hexagonal BRu in #187 by r2SCAN meta-GGA -> unit cell volume 20.10 Å³, number of formula units Z 1, volume per atom 10.05 Å³
orthorhombic ClK3O in #62 by r2SCAN meta-GGA -> cell volume V (20 atoms) 534.8 Å³